{"compound": "C22H20F4I2N4O2", "space_group": "P-1", "method": "r2SCAN+rVV10", "bulk elastic modulus [GPa]": 13}
{"compound": "MnV2S6", "space_group": "C2/m", "method": "r2SCAN+rVV10", "ratio of bulk modulus to shear modulus": 1.87, "longitudinal sound velocity vL [km/s]": 4.56, "transverse acoustic velocity [km/s]": 2.55, "mean sound velocity vm [km/s]": 2.83, "Debye temperature [K]": 320, "minimum lattice thermal conductivity [W/(m K)]": 0.77}
{"compound": "rutile (TiO2)", "system": "copper incorporated on the titanium sublattice", "method": "HSE06", "remark": "further charges may be stable", "emission FWHM at 300 K for electron capture in charge state -1 [eV]": 0.63}
{"compound": "ZnAl2O4 spinel", "space_group": "Fd-3m", "method": "optB86b-vdW", "polycrystalline shear modulus G [GPa]": 103, "polycrystalline Young's modulus E [GPa]": 263, "isotropic Poisson's ratio": 0.278, "single-crystal elastic constant C11 [GPa]": 285, "single-crystal elastic constant C12 [GPa]": 154, "single-crystal elastic constant C13 [GPa]": 154, "measured": "shear modulus = 95.1 GPa (gahnite, Voigt-Reuss-Hill average, Brillouin scattering), Young's modulus = 230 GPa (ceramic), C11 = 295 GPa (spinel, single crystal, 298 K, Brillouin scattering), C12 = 163 GPa (spinel, single crystal, 298 K, Brillouin scattering)"}